r2SCAN+U predicts that double perovskite Ca2FeSbO6 has a u_rms(Sb) along a at 298 K of 0.052 angstrom, a square root of the b-axis mean-square displacement of Sb at 298 K of 0.051 angstrom, a square root of the c-axis mean-square displacement (MSD) of Sb at 298 K of 0.052 angstrom, a u_rms(O) along a at 298 K of 0.078 angstrom, a square root of the b-axis mean-square displacement of O at 298 K of 0.079 angstrom and a square root of the c-axis mean-square displacement (MSD) of O at 298 K of 0.079 angstrom.
As measured, CuAlSe2 (chalcopyrite, I-42d) has a band gap of 2.65 eV (110 K). MS-B86bl predicts that CuAlSe2 (space group P3m1) has a calculated bandgap of 0.00 eV.
r2SCAN gives HfTiRh2Bi2 (space group Pm) a shear modulus μ of 50.4 GPa, an E of 135 GPa, a Poisson ratio (ν) of 0.34, a mass density of 11.2 g/cc, a bulk modulus of 137 GPa and a universal elastic anisotropy (A_U) of 0.01.
r2SCAN gives AuSn2As (space group R-3m, #166) a mean Bader effective charge Q_B of Au of -0.76 e, a mean Bader effective charge Q_B of Sn of 0.75 e and a mean Bader effective charge Q_B of As of -0.75 e.
r2SCAN gives Nb2Co3Zn (space group P63/mmc) a mean Bader effective charge Q_B of Nb of 0.82 e, a mean Bader effective charge Q_B of Co of -0.44 e and a mean Bader effective charge Q_B of Zn of -0.34 e.
r2SCAN predicts that TaAgCu (space group P4/nmm, #129) (-1.5% uniaxial strain along [100], other dimensions held) has a N(E) within ~0.2 eV of E_F of 0.383 states/eV per atom, an E_strain of 3.265 meV per atom and a uniaxial stress (tension positive) of -4.364 GPa.
HSE06 predicts that N on Se's site in In6Se7 (space group P21/m) (site 2e at 0.16 0.25 0.49) (remark: further charges may be stable) has a (+/-) charge transition level above the VBM of 0.03 eV and a (+/-) charge transition level below the CBM of 0.28 eV.
HSE06 predicts that CuPt (space group P4/mmm, #123) has a lowest zone-center optical phonon frequency (negative if imaginary) of 157.4 cm^-1.